Computed values

Task: estimate the r²SCAN+rVV10 result for C$_8$H$_{11}$ClCoN$_3$O$_5$P (C2/m, no. 12).
Answer: magnetization 0.11 T

Q: What does r²SCAN+rVV10 give for TiTaO$_x$ glass (Ti:Ta = 75:25) (remark: a learned potential made the glass)?
A: The density is 5.083 g/cc, the Young's modulus is 107.505 GPa, the average coordination number of the cations is 5.573, the avg. bond length is 1.938 angstrom and the formation energy is -3.208 eV per atom.

Q: What does r²SCAN+U give for Ag1 F6 Ni1 Y1 (P$\bar{3}$1c, no. 163)?
A: The paramagnetic Curie–Weiss temperature is -0.87 K.

Task: estimate the r²SCAN+rVV10 result for an AuSn(10$\bar{1}$1)/RbCaF$_3$(100) stack (remark: this method failed a lab check: work of separation).
Answer: work of separation 0.45 J/m2